First-principles data

Li3Mn3VS8 (lithium manganese vanadium sulfide) (R-3m, no. 166) | hybrid DFT (HSE06) | theoretical energy gap for one spin direction 2.34 eV